DFT results

NpAgLi2Cl8 (space group P-1) by r2SCAN+rVV10 shifted to the HSE06 gap -> n (E ∥ c, λ = 589 nm) 0.99, refractive index at 589 nm in a direction 22° from the b axis 1.81, 589 nm refractive index along an indicatrix axis inclined at 35° to a 1.96